DFT results

cubic W₇Ti (Im-3m, No. 229)
functional: r²SCAN
electron mean free path λ (300 K): 24.39 nm

3C-SiC (F-43m), -3% uniaxial strain along [001], other dimensions held
functional: PBEsol
reciprocal of the direction-averaged inverse hole effective mass: 0.495 m0
total energy per atom referenced to zero strain: 12.38 meV per atom
uniaxial normal stress (compression negative): -11.86 GPa
experimental value: unstrained SiC (3C, F-43m): hole mass = 0.45 m_e

tetragonal BeNaAs (P4/nmm, No. 129)
functional: PBE
density ρ: 3.38 g/cc
energy relative to competing phases: 14 meV per atom
cohesive energy E_c: 2.98 eV atom⁻¹
experimental value: BeNaAs (Ni2In type, P63/mmc): density = 3.16 g/cm³ (directly measured density)

rhombohedral Ir₂Ba₃O₉ (R-3m, No. 166)
functional: HSE06
HSE06 band gap: 1.97 eV